Q: What does DFT (PBEsol) give for hexagonal CoNiP [P-62m]?
A: The unit cell volume is 93.88 Å³ and the number of formula units Z is 3.

Task: estimate the CHGNet 0.3.0 (machine-learned potential) result for AlB3P4 [P-43m].
Answer: volume of the unit cell 110.0 Å³ and number of atoms in the cell 8

Q: What does r²SCAN+rVV10 give for Y5Ge2Sb2 [Cmce]?
A: The unit cell volume (36 atoms) is 945.0 Å³ and the volume per atom is 26.25 Å³.

Q: What does HSE06 hybrid DFT give for AuNiO2 (gold nickel oxide) [P6_3/mmc]?
A: The volume of the conventional unit cell (Z = 2) is 92.37 Å³ and the volume per atom is 11.55 Å³.

Task: estimate the HSE06+D3 result for SrCaIn4Sb2As2 [P2_1/m].
Answer: unit cell volume 573.4 Å³ and number of formula units Z 2

Q: What does HSEsol give for Na2GaAlTe4 [I-42m]?
A: The unit cell volume is 447.5 Å³ and the number of formula units Z is 2.

Task: estimate the DFT (PBE) result for ScLaSi2O7 [C2].
Answer: unit cell volume 287.4 Å³ and number of atoms in the cell 22

Task: estimate the SevenNet-0 (machine-learned potential) result for the Ta-Nb compound Ta2Nb5 [C2/m].
Answer: unit-cell volume 256.2 Å³, number of formula units Z 2 and volume per atom 18.30 Å³

Task: estimate the DFT (PBE) result for the Ga-Hg compound GaHg [P2_13].
Answer: cell volume (8 atoms) 186.0 Å³ and volume per atom 23.26 Å³

Task: estimate the r2SCAN meta-GGA result for the Ir-Pt compound Ir5Pt [Cmmm].
Answer: unit cell volume 172.6 Å³ and number of atoms in the cell 12

Q: What does PET-MAD-S 1.6 (machine-learned potential) give for the W-Cu compound WCu [P4/nmm]?
A: The cell volume V (4 atoms) is 56.43 Å³.

Task: estimate the DFT (PBE) result for Ba2SiO4 [P-3m1].
Answer: unit cell volume 246.3 Å³ and number of formula units Z 2

Q: What does DFT (PBEsol) give for CrInTe4 (chromium indium telluride) [P2/m]?
A: The volume of the conventional unit cell is 163.7 Å³, the number of formula units Z is 1 and the volume per atom is 27.29 Å³.

Task: estimate the DFT (PBEsol) result for the La-Al compound La4Al3 [R-3].
Answer: unit cell volume (hexagonal axes, 42 atoms) 1137 Å³

Q: What does r2SCAN meta-GGA give for NaZr2NbN4 [Cmmm]?
A: The unit cell volume is 187.2 Å³ and the number of formula units Z is 2.

Task: estimate the r2SCAN meta-GGA result for the Ba-Cd-Bi compound BaCdBi2 [I4/mmm].
Answer: unit-cell volume (16 atoms) 549.8 Å³

Q: What does DFT-LDA give for GeTe [I4/mmm]?
A: The cell volume V (Z = 4) is 202.8 Å³.

Q: What does r2SCAN meta-GGA give for KTlAlF5 (potassium thallium aluminum fluoride) [Amm2]?
A: The volume of the unit cell (Z = 4) is 545.0 Å³.

Q: What does PET-OMat-S+D3(BJ) (machine-learned potential) give for Ga3Al5Sb8 (gallium aluminum antimonide) [Cm]?
A: The unit cell volume is 929.1 Å³ and the number of formula units Z is 2.

Task: estimate the PET-OMat-S (machine-learned potential) result for HfZr3Nb2C3N3 [Pm].
Answer: unit cell volume 144.1 Å³ and number of atoms in the cell 12

Task: estimate the HISS result for Ba4Co [Pm-3m].
Answer: unit cell volume (Z = 1) 241.3 Å³

Task: estimate the DFT (PBE) result for Sr2NbTiO6 (strontium niobium titanium oxide) [P4/mmm].
Answer: conventional cell volume (Z = 1) 128.6 Å³

Q: What does DFT (PBEsol) give for Ca3IrAl3Si2 (calcium iridium aluminum silicide) [P-62m]?
A: The unit cell volume is 174.2 Å³ and the number of atoms in the cell is 9.

Q: What does BEEF-vdW give for P2Te [P21/m]?
A: The cell volume (6 atoms) is 156.4 Å³.